1. Cu(NO₃)₂ [P1̄, no. 2]: r2SCAN+rVV10 in-plane electron effective mass 6.4 m0, density of states effective mass for electrons 11 m0, conduction-band effective DOS at room temperature 8.7e+20 cm⁻³, energy separation to the next conduction band of the same spin 1.59 eV, energy of the opposite-spin conduction band minimum above the CBM 1.54 eV, effective hole mass 4.7 m0
2. YInSe3 [R3m]: r2SCAN+rVV10 in-plane electron effective mass 0.21 m0, density of states effective mass for electrons 0.20 m0, conduction-band effective DOS at room temperature 2.3e+18 cm⁻³, CB1–CB2 separation 2.44 eV, effective hole mass 1.0 m0, DOS effective mass m*_DOS (holes) 2.3 m0
3. PdTaF₆ [C2/m, no. 12]: r2SCAN+rVV10 in-plane electron effective mass 33 m0, density of states effective mass for electrons 28 m0, conduction-band effective DOS at room temperature 3.7e+21 cm⁻³, energy separation to the next conduction band of the same spin 0.90 eV, DOS effective mass m*_DOS (holes) 30 m0, effective DOS N_v (T = 300 K) 4.1e+21 cm⁻³
4. LiAu₂Br₅ [P1, no. 1]: r2SCAN+rVV10 in-plane electron effective mass 1.4 m0, density of states effective mass for electrons 3.3 m0, conduction-band effective DOS at room temperature 1.5e+20 cm⁻³, CB1–CB2 separation 2.87 eV, effective hole mass 1.4 m0, in-plane m_h* 1.1 m0
5. C3H3F3NNaO3S [Pnma]: r2SCAN+rVV10 in-plane electron effective mass 4.2 m0, density of states effective mass for electrons 4.9 m0, conduction-band effective DOS at room temperature 2.7e+20 cm⁻³, CB1–CB2 separation 0.00 eV, effective hole mass 7.2 m0, in-plane m_h* 4.8 m0
6. VOF₃ [P2₁/c, no. 14]: r2SCAN+rVV10 in-plane electron effective mass 6.9 m0, density of states effective mass for electrons 12 m0, conduction-band effective DOS at room temperature 9.9e+20 cm⁻³, CB1–CB2 separation 0.00 eV, effective hole mass 5.2 m0, in-plane m_h* 3.5 m0